First-principles data

r2SCAN+D4 gives magnetoplumbite (PbFe12O19) a total magnetization of 20.00 μB per formula unit.
PBEsol predicts that PdCo4Ag [F-43m] (remark: another spin order may be lower) has a magnetic moment of 7.26 μB/formula unit.
r2SCAN+U+rVV10 predicts that VO2(M1) [P21/c] (remark: the magnetic order is undecided) has a total magnetization of 1.00 μB per formula unit.
PBE+U predicts that Sr2CoNi2F10 [C2/m] has a total magnetization of 0.00 μB per formula unit.
r2SCAN gives Fe5Ge2 [C2/m] a magnetic moment per formula unit of 13.09 μB.
r2SCAN gives double perovskite La2MgSnO6 a net moment of 0.00 μB/formula unit.
r2SCAN gives CuGa2Si2N5 [Pna21] a magnetic moment of 0.00 μB per formula unit.
r2SCAN predicts that EuPt3B [Fd-3m] has a total spin moment of 6.92 μB/formula unit.
r2SCAN gives Sc2NpO6 [P321] (remark: the magnetic order is undecided) a total magnetic moment of 1.00 μB/formula unit.
PBEsol gives GdCN2F [Cmcm] (remark: other calculations of this phase find no net moment) a net moment per formula unit of 7.0 μB.
PBE gives EuOs4B4 [P42/n] a magnetic moment of 0.00 μB per formula unit.
r2SCAN predicts that YRhIn [P-62m] has a total magnetization of 0.00 μB per formula unit.
r2SCAN predicts that NaBa2B17C [Cm] has a total magnetic moment of 0.00 μB/formula unit.
PBE predicts that CdAl2SeS3 [R-3m] has a total magnetic moment of 0.00 μB per formula unit.
PBE predicts that Gd2NiMnO6 [P21/c] has a magnetic moment of 9.0 μB per formula unit.
r2SCAN gives MnPt4Co2Ni2 [Immm] (remark: another spin order may be lower) a total magnetic moment per formula unit of 10.18 μB.